DFT results

TiMoNiCo5 [Pmm2] by r2SCAN (remark: doubtful) -> cell volume V (8 atoms) 93.03 Å³, volume per atom 11.63 Å³
MgPt2Zn3 [P6/mmm] by LDA -> cell volume V 92.44 Å³, number of formula units Z 1